Computed values

Task: estimate the r²SCAN+rVV10 result for Ba2AuSb (barium gold antimonide) (#225) (300 K).
Answer: median free path of the heat carriers 3.0 nm, v_median of heat-carrying phonons 1.4 km s⁻¹ and median lifetime of the phonons responsible for heat conduction 2.4 ps

Task: estimate the r²SCAN+rVV10 result for BaMnBiF (barium manganese bismuth fluoride) (#129) (300 K).
Answer: median free path of the heat carriers 34 nm, v_median of heat-carrying phonons 1.6 km s⁻¹ and median lifetime of the phonons responsible for heat conduction 20 ps

Q: What does r²SCAN give for Mn3Sn2 (Pnma) (at 600 K)?
A: The median free path of the heat carriers is 13 nm, the v_median of heat-carrying phonons is 2.4 km s⁻¹ and the median lifetime of the phonons responsible for heat conduction is 4.8 ps.

Q: What does r²SCAN give for Ca4TaN4 (calcium tantalum nitride) (#2) (600 K)?
A: The median free path of the heat carriers is 17 nm, the v_median of heat-carrying phonons is 3.4 km s⁻¹ and the median lifetime of the phonons responsible for heat conduction is 5.0 ps.

Task: estimate the r²SCAN result for ZnGeP2 (#115) (600 K).
Answer: median free path of the heat carriers 190 nm, v_median of heat-carrying phonons 3.1 km s⁻¹ and median lifetime of the phonons responsible for heat conduction 59 ps

Task: estimate the r²SCAN result for chalcopyrite-type NaPN2 (600 K).
Answer: median free path of the heat carriers 24 nm, v_median of heat-carrying phonons 4.8 km s⁻¹ and median lifetime of the phonons responsible for heat conduction 4.2 ps

Q: What does r²SCAN+rVV10 give for K4Y3SbSe8 (#166) (300 K)?
A: The median free path of the heat carriers is 14 nm, the v_median of heat-carrying phonons is 1.8 km s⁻¹ and the median lifetime of the phonons responsible for heat conduction is 7.6 ps.

Task: estimate the r²SCAN+U result for MgMn2F6 (magnesium manganese fluoride) (#136) (300 K).
Answer: median free path of the heat carriers 19 nm, v_median of heat-carrying phonons 3.0 km s⁻¹ and median lifetime of the phonons responsible for heat conduction 5.7 ps

Task: estimate the r²SCAN result for AlTaO4 (aluminum tantalum oxide) (#30) (600 K).
Answer: median free path of the heat carriers 15 nm, v_median of heat-carrying phonons 3.2 km s⁻¹ and median lifetime of the phonons responsible for heat conduction 3.9 ps

Q: What does r²SCAN+U+rVV10 give for MnBr2 (manganese bromide) (#164) (300 K)?
A: The median free path of the heat carriers is 13 nm, the v_median of heat-carrying phonons is 1.9 km s⁻¹ and the median lifetime of the phonons responsible for heat conduction is 5.6 ps.

Task: estimate the r²SCAN result for HfO2 (Pmn21) (at 600 K).
Answer: median free path of the heat carriers 18 nm, v_median of heat-carrying phonons 3.2 km s⁻¹ and median lifetime of the phonons responsible for heat conduction 5.4 ps

Q: What does r²SCAN give for Ba3Rh2MoO9 (barium rhodium molybdenum oxide) (#194) (300 K)?
A: The median free path of the heat carriers is 23 nm, the v_median of heat-carrying phonons is 2.6 km s⁻¹ and the median lifetime of the phonons responsible for heat conduction is 8.3 ps.

Task: estimate the r²SCAN+U result for Sr3CuFe2O8 (strontium copper iron oxide) (#25) (300 K).
Answer: median free path of the heat carriers 1.9 nm, v_median of heat-carrying phonons 3.1 km s⁻¹ and median lifetime of the phonons responsible for heat conduction 0.65 ps

Task: estimate the r²SCAN result for Ti3SiC2 MAX phase (300 K).
Answer: median free path of the heat carriers 81 nm, v_median of heat-carrying phonons 5.0 km s⁻¹ and median lifetime of the phonons responsible for heat conduction 14 ps

Task: estimate the r²SCAN result for NZP-type KHf2(PO4)3 (300 K).
Answer: median free path of the heat carriers 3.3 nm and v_median of heat-carrying phonons 2.6 km s⁻¹

Task: estimate the r²SCAN+U result for CrGeVO6 (#102) (300 K).
Answer: median free path of the heat carriers 24 nm, v_median of heat-carrying phonons 4.3 km s⁻¹ and median lifetime of the phonons responsible for heat conduction 4.6 ps

Q: What does r²SCAN give for Li6Sr3Ta2O11 (lithium strontium tantalum oxide) (#51) (300 K)?
A: The median free path of the heat carriers is 21 nm, the v_median of heat-carrying phonons is 2.9 km s⁻¹ and the median lifetime of the phonons responsible for heat conduction is 6.3 ps.

Q: What does r²SCAN give for Ca2YSbO6 (#148) (300 K)?
A: The median free path of the heat carriers is 23 nm, the v_median of heat-carrying phonons is 3.6 km s⁻¹ and the median lifetime of the phonons responsible for heat conduction is 6.5 ps.

Q: What does r²SCAN give for Er2O2Se (#164) (600 K)?
A: The median free path of the heat carriers is 20 nm, the v_median of heat-carrying phonons is 2.3 km s⁻¹ and the median lifetime of the phonons responsible for heat conduction is 8.9 ps.

Task: estimate the r²SCAN result for Hf3Si2 (P4/mbm) (at 300 K).
Answer: median free path of the heat carriers 160 nm, v_median of heat-carrying phonons 2.3 km s⁻¹ and median lifetime of the phonons responsible for heat conduction 78 ps

Q: What does r²SCAN give for KPt2S3 (potassium platinum sulfide) (#166) (600 K)?
A: The median free path of the heat carriers is 16 nm, the v_median of heat-carrying phonons is 2.1 km s⁻¹ and the median lifetime of the phonons responsible for heat conduction is 7.1 ps.

Task: estimate the r²SCAN result for NaYO2 (sodium yttrium oxide) (#15) (600 K).
Answer: median free path of the heat carriers 16 nm, v_median of heat-carrying phonons 3.6 km s⁻¹ and median lifetime of the phonons responsible for heat conduction 4.3 ps

Q: What does r²SCAN+rVV10 give for VMo3Se8 (vanadium molybdenum selenide) (#187) (300 K)?
A: The median free path of the heat carriers is 110 nm, the v_median of heat-carrying phonons is 2.8 km s⁻¹ and the median lifetime of the phonons responsible for heat conduction is 26 ps.

Task: estimate the r²SCAN+rVV10 result for CuPt-ordered In2AsP (300 K).
Answer: median free path of the heat carriers 640 nm, v_median of heat-carrying phonons 2.3 km s⁻¹ and median lifetime of the phonons responsible for heat conduction 300 ps